Simulation summary

formula  space group  theory  result
tetragonal Sr3MgIn2  P4/mmm, #123  r²SCAN  worst-axis ρ0λ 18.1 ×10⁻¹⁶ Ω m²
orthorhombic La5PdIn2  Pbam, #55  r²SCAN  worst-axis ρ0λ 34.7 ×10⁻¹⁶ Ω m²
orthorhombic CaLaRhCu  Amm2, #38  r²SCAN  worst-axis ρ0λ 17.4 ×10⁻¹⁶ Ω m²
trigonal NaYCu2Sb2  P-3m1, #164  r²SCAN  worst-axis ρ0λ 151 ×10⁻¹⁶ Ω m²
tetragonal Cr5GeB2  I4/mcm, #140  r²SCAN  worst-axis ρ0λ 72.2 ×10⁻¹⁶ Ω m²
Sc2ZrAu4Zn2  Amm2  r²SCAN  worst-axis ρ0λ 38.8 ×10⁻¹⁶ Ω m²
rhombohedral Cu5Ge2  R-3m, #166  r²SCAN  worst-axis ρ0λ 9.67 ×10⁻¹⁶ Ω m²
rhombohedral Ti3TaCo4  R-3m, #166  r²SCAN  worst-axis ρ0λ 12.5 ×10⁻¹⁶ Ω m²; transport spin polarization 37 %